Simulation summary

Formula & Symmetry & Functional & Result \\
\hline
Rb2Si4O9 & P-1 & r²SCAN & unit cell volume 564.6 Å³; number of atoms in the cell 30 \\
Hg2ZnS3 & Imm2, No. 44 & r²SCAN & unit cell volume (Z = 2) 283.3 Å³; volume per atom 23.61 Å³ \\
NbWMo & Fmm2, No. 42 & PBEsol & unit cell volume (Z = 4) 193.0 Å³ \\
CdGaSbS & R3m, No. 160 & MS-PBEl & unit cell volume (hexagonal axes, 12 atoms) 332.0 Å³ \\